Simulation summary

orthorhombic TaNb14Pd (Cmmm)
functional: r2SCAN
unit cell volume (32 atoms): 568.3 Å³
volume per atom: 17.76 Å³